Formula  Symmetry  Functional  Formation energy [eV per atom]
Sc(IO3)3  P63  DFT-r2SCAN  -0.99